Simulation summary

Formula & Method & Remark & Result \\
\hline
cubic Rb$_2$O (111) covered by TiSi2-type RuAl$_2$ (001) & r2SCAN+rVV10 & - & work of separation 0.56 J/m²; shortest distance across 3.39 Å; interface dipole 2.98 eV \\
orthorhombic CrB (010) covered by orthorhombic Hf$_3$AlN (021) & r2SCAN+rVV10 & - & work of separation 5.36 J/m²; shortest distance across 2.38 Å; contact potential -0.00576 eV \\
rhombohedral Bi$_2$Se$_3$ (0001) covered by stannite Cu$_2$CdGeTe$_4$ (110) & r2SCAN+rVV10 & - & work of separation 0.27 J/m²; shortest distance across 2.37 Å \\
tetragonal LuVO$_4$ (100) covered by AlB2-type YSi$_2$ (11$\bar{2}$0) & r2SCAN+rVV10 & this method failed a lab check: work of separation & work of separation 0.66 J/m² \\